DFT results

When Cu₄Au₃ [I4/mmm] is calculated with DFT-r2SCAN, the E_hull is 31 meV per atom, the E_coh is 3.71 eV per atom, the D(EF) is 0.28 per eV per atom, the band-structure Sommerfeld coefficient γ_band is 4.62 mJ/(mol K²), the crystal density is 14.21 g/cc and the formation enthalpy with spin-orbit coupling is -0.025 eV per atom.